First-principles data

Calculations on Cs2Be2S3 (C2/c) with r²SCAN+rVV10 shifted to the HSE06 gap yield a photon energy at which the direct absorption coefficient reaches 1 μm⁻¹ of 4.61 eV, a calculated optical absorption onset relative to Eg of 0.21 eV, a photon energy at which the direct absorption coefficient reaches 10 μm⁻¹ of 4.91 eV, a direct contribution to the absorption coefficient at 589 nm of 0.00 per μm and an ideal solar cell efficiency η (thickness L = 0.5 μm, direct absorption) of 0.0 %. With r²SCAN, we obtain for NiPt6Ge (Fmmm) a Fermi-level DOS projected onto Ni 3d orbitals (per eV per Ni atom) of 0.86, a Fermi-level DOS projected onto Pt 5d orbitals (per eV per Pt atom) of 0.72, a Fermi-level DOS projected onto Ge 4s orbitals (per eV per Ge atom) of 0.078 and a Fermi-level DOS projected onto Ge 4p orbitals (per eV per Ge atom) of 0.16. With r²SCAN, we obtain for CuHgPu2O8 (Pm) a closest Pu–O contact distance of 1.84 angstrom, a closest Cu–O contact distance of 1.88 angstrom and a closest Hg–O contact distance of 2.01 angstrom. Calculations on Au3Mg2Sc (P-3m1, trigonal) with r²SCAN yield a bulk modulus of 100 GPa.